r²SCAN+rVV10 predicts that the MoP(0001) (P6̄m2)/Bi₂Te₂S(0001) (R3̄m) interface has a minimum distance across the interface d_min of 2.66 Å.
r²SCAN+rVV10 gives the Ni₃Se₂(011̄2) (R32)/GaF₃(101̄4) (R3̄c) interface a minimum distance across the interface d_min of 1.95 Å and an interface dipole of -2.22 eV.
r²SCAN+rVV10 predicts that the MnAl(201) (P4/mmm)/ZnS(110) (F4̄3m) interface has a minimum distance across the interface d_min of 2.28 Å and an interface dipole of -0.162 eV.
r²SCAN+rVV10 gives the TiC(100) (Fm3̄m)/ZrO₂(100) (P4₂/nmc) interface a minimum distance across the interface d_min of 1.98 Å and an interface dipole of 0.83 eV.
r²SCAN+rVV10 predicts that the ScPt(111) (Pm3̄m)/ThCu₂P₂(0001) (P3̄m1) interface has a minimum distance across the interface d_min of 2.48 Å and an interface dipole of -0.11 eV.
r²SCAN+rVV10 predicts that the NiSb₂(101) (Pnnm)/NaF(100) (Fm3̄m) interface has a minimum distance across the interface d_min of 3.10 Å and an interface dipole of 0.49 eV.
r²SCAN+rVV10 predicts that the V₃Sb(111) (Pm3̄n)/La₂O₂S(0001) (P3̄m1) interface has a minimum distance across the interface d_min of 1.92 Å and an interface dipole of 1.61 eV.
r²SCAN+rVV10 predicts that the MgAg(110) (Pm3̄m)/Ag₂SeO₄(011) (Fddd) interface has a minimum distance across the interface d_min of 2.00 Å and an interface dipole of -0.90 eV.
r²SCAN+rVV10 gives Pnma PdGe(011) on R-3 CrGeTe3(0001) a minimum distance across the interface d_min of 2.81 Å and an interface dipole of -0.01 eV.
r²SCAN+rVV10 predicts that the BaAu₂O₄(112) (I4₁/a)/ScVO₄(101) (I4₁/amd) interface has a minimum distance across the interface d_min of 1.94 Å.
r²SCAN+rVV10 gives the Pt(110) (Fm3̄m)/CaZn₂P₂(0001) (P3̄m1) interface a minimum distance across the interface d_min of 2.37 Å and an interface dipole of 1.05 eV.
r²SCAN+rVV10 predicts that the LaBO₃(101) (Pnma)/In₂O₃(100) (Ia3̄) interface has a minimum distance across the interface d_min of 2.10 Å.
r²SCAN+rVV10 predicts that Fd-3m MgAl2O4(100) on Pm-3m BaSnO3(100) has a minimum distance across the interface d_min of 1.90 Å.
r²SCAN+rVV10 gives the ScAl₃(110) (Pm3̄m)/YScO₃(001) (Pnma) interface a minimum distance across the interface d_min of 1.96 Å and an interface dipole of -0.00473 eV.
r²SCAN+rVV10 predicts that the TbAs(100) (Fm3̄m)/SnO(001) (P4/nmm) interface has a minimum distance across the interface d_min of 3.20 Å and an interface dipole of 0.02 eV.
r²SCAN+rVV10 predicts that Fm-3m LaH2(111) on I4/mmm Sr4As2O(001) has a minimum distance across the interface d_min of 2.37 Å and an interface dipole of 0.72 eV.